DFT results

## Co3Ni2GeSi4 (space group Amm2)
r²SCAN results
cell volume: 218.5 Å³
number of formula units Z: 2

## Ir2TiGa (space group Fm-3m)
WC results
unit cell volume: 228.5 Å³
number of atoms in the cell: 16

## Ga3AlO6 (space group P2/c)
HSE06 results
volume of the conventional unit cell: 407.2 Å³
number of formula units Z: 4

## Bi2O3 (space group Pbcn)
r²SCAN results
unit-cell volume (Z = 4): 352.1 Å³

## B2 MgAu (space group Pm-3m)
EAM (force field) results
volume of the conventional unit cell: 38.17 Å³
number of formula units Z: 1
volume per atom: 19.09 Å³

## Rb2AgRhCl6 (space group Fm-3m)
OFR2 results
volume of the conventional unit cell (40 atoms): 974.2 Å³

## MgTeO4 (space group P21/c)
HSEsol results
unit cell volume (12 atoms): 130.4 Å³
volume per atom: 10.87 Å³

## CeCl2F6 (space group C2/m)
r²SCAN+rVV10 results
volume of the conventional unit cell (18 atoms): 297.9 Å³

## SOD-MgO
PBE results
unit-cell volume: 178.6 Å³
number of atoms in the cell: 12

## HfTi2Si6 (space group C222)
PET-OMat-S (machine-learned potential) results
conventional cell volume: 268.5 Å³
number of formula units Z: 2

## LaGaSb2 (space group C2221)
r²SCAN results
unit cell volume (Z = 4): 447.4 Å³

## CrB-type NbB (space group Cmcm)
RPBE results
unit cell volume (8 atoms): 93.04 Å³
volume per atom: 11.63 Å³

## AgAsSe2 (space group P3m1)
SevenNet-l3i5 (machine-learned potential) results
cell volume (Z = 1): 112.1 Å³

## PtSn2S3Se3 (space group P3m1)
r²SCAN+rVV10 results
conventional cell volume: 207.1 Å³
number of atoms in the cell: 9

## CaBrCl (space group P2/m)
PET-OMat-S (machine-learned potential) results
cell volume (6 atoms): 190.3 Å³
volume per atom: 31.71 Å³

## Rb3FeO4 (space group I4/mmm)
MACE-MPA-0 (machine-learned potential) results
volume of the unit cell (Z = 2): 327.6 Å³

## Ru2PtIrSi4 (space group Pm)
PBE results
unit cell volume (8 atoms): 112.5 Å³

## GaBN2 (space group P-4m2)
PET-OMAD-S+D3(BJ) (machine-learned potential) results
conventional cell volume (4 atoms): 32.96 Å³

## TiPtZnIn (space group F-43m)
BEEF-vdW results
volume of the conventional unit cell: 274.8 Å³
number of atoms in the cell: 16

## NiAl (space group Pmmn)
PBEsol results
cell volume: 48.78 Å³
number of formula units Z: 2

## Sr4N2HBr (space group R-3m)
PBEsol results
cell volume (hexagonal axes, Z = 3): 514.6 Å³

## TaV2O6 (space group P1)
r²SCAN+U results
volume of the unit cell: 102.8 Å³
number of formula units Z: 1

## La2NiPt3As4 (space group P-4m2)
r²SCAN results
volume of the unit cell (Z = 1): 192.6 Å³
volume per atom: 19.26 Å³

## BaAl2HfO6 (space group I-42m)
SevenNet-0 (machine-learned potential) results
unit cell volume: 219.6 Å³
number of formula units Z: 2
volume per atom: 10.98 Å³